[r²SCAN] La3Ag2Al4 (space group C2/m): shear modulus = 38.0 GPa, Young's modulus = 94.8 GPa, Poisson ratio = 0.25, density = 5.59 g/cm³, hydrostatic bulk modulus = 60.4 GPa, universal anisotropy index = 0.43
[r²SCAN] MgScGaO4 (space group Imma): shear modulus = 94.5 GPa, Young's modulus = 241 GPa, Poisson ratio = 0.28, density = 4.42 g/cm³, hydrostatic bulk modulus = 180 GPa, universal anisotropy index = 0.21
[r²SCAN] barium gallium germanide Ba2Ga3Ge5 (space group P-4m2): shear modulus = 26.4 GPa, Young's modulus = 68.1 GPa, Poisson ratio = 0.29, density = 6.07 g/cm³, hydrostatic bulk modulus = 54.4 GPa, universal anisotropy index = 0.65
[r²SCAN] Pd3Ga (space group I4/mcm): shear modulus = 42.5 GPa, Young's modulus = 118 GPa, Poisson ratio = 0.38, density = 11 g/cm³, hydrostatic bulk modulus = 169 GPa, universal anisotropy index = 1.2
[GGA-PBEsol] Tm2B5C (space group Pmc21): shear modulus = 133 GPa, Young's modulus = 320 GPa
[r²SCAN] Pt-Zn compound Pt3Zn7 (space group C2/m): shear modulus = 43.2 GPa, Young's modulus = 118 GPa, Poisson ratio = 0.37, density = 12.3 g/cm³, hydrostatic bulk modulus = 151 GPa, universal anisotropy index = 1.5
[r²SCAN+rVV10] sodium silver cadmium sulfide NaAgCdS2 (space group P3m1): shear modulus = 16 GPa, Young's modulus = 42 GPa
[r²SCAN] tin ruthenium selenide SnRuSe (space group P21/c): shear modulus = 39.8 GPa, Young's modulus = 107 GPa, Poisson ratio = 0.34, density = 8.13 g/cm³, hydrostatic bulk modulus = 108 GPa, universal anisotropy index = 1.2
[r²SCAN] indium nitride InN: shear modulus = 57 GPa, Young's modulus = 150 GPa
[r²SCAN+rVV10] PdTe4 (space group Pmna): shear modulus = 11.2 GPa, Young's modulus = 30.8 GPa, Poisson ratio = 0.38, density = 7.29 g/cm³, hydrostatic bulk modulus = 38.7 GPa
[r²SCAN] tantalum copper carbide Ta5CuC4 (space group P63/mmc): shear modulus = 133.5 GPa, Young's modulus = 343 GPa
[r²SCAN] Y2Ir4AlSi3 (space group P-4m2): shear modulus = 57.4 GPa, Young's modulus = 156 GPa, Poisson ratio = 0.36, density = 10.5 g/cm³, hydrostatic bulk modulus = 186 GPa, universal anisotropy index = 0.42
[r²SCAN] Fe-Ni-Ir compound FeNi4Ir (space group Cmmm): shear modulus = 107 GPa, Young's modulus = 279 GPa, Poisson ratio = 0.30, density = 11.6 g/cm³, hydrostatic bulk modulus = 229 GPa, universal anisotropy index = 0.93
[r²SCAN] Sr-La-Ni-Ru compound Sr2La4Ni7Ru5 (space group C2/m): shear modulus = 30 GPa, Young's modulus = 83 GPa
[r²SCAN] La3AlTiS7 (space group P63): shear modulus = 30 GPa, Young's modulus = 77 GPa
[r²SCAN+rVV10] strontium tin telluride SrSn4Te5 (space group Immm): shear modulus = 24.0 GPa, Young's modulus = 60.9 GPa, Poisson ratio = 0.27, density = 6.05 g/cm³, hydrostatic bulk modulus = 44.1 GPa, universal anisotropy index = 4.4
[r²SCAN+U+rVV10] barium cobalt oxide BaCoO2 (space group P3121): shear modulus = 31 GPa, Young's modulus = 85 GPa
[r²SCAN] zinc cobalt sulfide Zn4CoS5 (space group I-4): shear modulus = 35 GPa, Young's modulus = 92 GPa
[r²SCAN] SnSO4 (space group P21/c): shear modulus = 12.3 GPa, Young's modulus = 29.5 GPa, Poisson ratio = 0.20, density = 3.92 g/cm³, hydrostatic bulk modulus = 9.9 GPa, universal anisotropy index = 2.9 [lab value: SnSO4 (Pnma): density = 4.18 g/cm³ (given as specific gravity)]
[r²SCAN] magnesium scandium zirconium nitride MgScZr2N4 (space group Imma): shear modulus = 159 GPa, Young's modulus = 382 GPa, Poisson ratio = 0.20, density = 5.52 g/cm³, hydrostatic bulk modulus = 215 GPa, universal anisotropy index = 0.05
[r²SCAN] Pt2Cu3 (space group R-3m): shear modulus = 78.7 GPa, Young's modulus = 210 GPa, Poisson ratio = 0.33, density = 14.5 g/cm³, hydrostatic bulk modulus = 207 GPa, universal anisotropy index = 0.96
[r²SCAN] ThPt3B (space group P4mm): shear modulus = 70 GPa, Young's modulus = 188 GPa
[r²SCAN+rVV10] zirconium molybdenum oxide ZrMo2O8 (space group P-31c): shear modulus = 18.1 GPa, Young's modulus = 46.3 GPa, Poisson ratio = 0.28, density = 4.05 g/cm³, hydrostatic bulk modulus = 27.1 GPa, universal anisotropy index = 1.6 [lab value: bulk modulus = 17 GPa (α); ZrMo2O8 (monoclinic, C2/c): density = 4.771 g/cm³ (powder, X-ray density, X-ray diffraction)]
[r²SCAN] Pt-Zn-In compound Pt4Zn3In (space group I4/mmm): shear modulus = 67.6 GPa, Young's modulus = 181 GPa, Poisson ratio = 0.34, density = 15.1 g/cm³, hydrostatic bulk modulus = 189 GPa, universal anisotropy index = 0.34
[r²SCAN] Y-Mg-Ni compound YMg4Ni (space group Pmma): shear modulus = 28.3 GPa, Young's modulus = 72.0 GPa, Poisson ratio = 0.27, density = 3.16 g/cm³, hydrostatic bulk modulus = 52.2 GPa, universal anisotropy index = 2.6
[r²SCAN] Ti-Tc-Ni compound Ti8Tc3Ni5 (space group Pm-3m): shear modulus = 68 GPa, Young's modulus = 182 GPa
[r²SCAN] Sc-Mg-Ru compound Sc2Mg3Ru (space group P4/mmm): shear modulus = 36.9 GPa, Young's modulus = 91.8 GPa, Poisson ratio = 0.25, density = 3.49 g/cm³, hydrostatic bulk modulus = 56.1 GPa, universal anisotropy index = 1.9
[r²SCAN] Lu2ZnO4 (space group Fd-3m): shear modulus = 71.7 GPa, Young's modulus = 184 GPa, Poisson ratio = 0.29, density = 8.48 g/cm³, hydrostatic bulk modulus = 143 GPa, universal anisotropy index = 0.06
[r²SCAN+rVV10] C18H38N4O7 (space group C2): shear modulus = 5.2 GPa, Young's modulus = 13.9 GPa, Poisson ratio = 0.33, density = 1.29 g/cm³, hydrostatic bulk modulus = 12.6 GPa, universal anisotropy index = 3.4
[r²SCAN+rVV10] C5H16N2O11S2U (space group P-1): shear modulus = 14.5 GPa, Young's modulus = 37.8 GPa, Poisson ratio = 0.31, density = 2.99 g/cm³, hydrostatic bulk modulus = 29.8 GPa, universal anisotropy index = 1.5
[r²SCAN+rVV10] strontium lanthanum bismuth nitride Sr2La4Bi3N2 (space group I4/mmm): shear modulus = 30.4 GPa, Young's modulus = 77.2 GPa, Poisson ratio = 0.27, density = 6.89 g/cm³, hydrostatic bulk modulus = 55.7 GPa, universal anisotropy index = 0.30
[r²SCAN] La-Sc-Ni-Ga compound LaScNi4Ga2 (space group P-6m2): shear modulus = 36.0 GPa, Young's modulus = 96.6 GPa, Poisson ratio = 0.34, density = 7.17 g/cm³, hydrostatic bulk modulus = 99.6 GPa, universal anisotropy index = 0.89